DFT results

compound  space group  functional  refractive index in the long-wavelength limit  ε_inf  n at 589 nm  double refraction at long wavelengths  refractive-index anisotropy at 589 nm  Abbe's number
potassium hexafluorophosphate (KPF6)  R-3, No. 148  r²SCAN shifted to the HSE06 gap  1.38  1.90  1.38  0.007  0.007  150
CsLi2CeBr6  R-3  r²SCAN+U shifted to the HSE06 gap  1.58  2.51  1.60  0.014  0.015  51
C17H14FNO3  P21  r²SCAN+rVV10 shifted to the HSE06 gap  1.71  2.92  1.75  0.142  0.155  28
NaErWMoO8  I-4  r²SCAN shifted to the HSE06 gap  2.06  4.26  2.11  0.075  0.083  30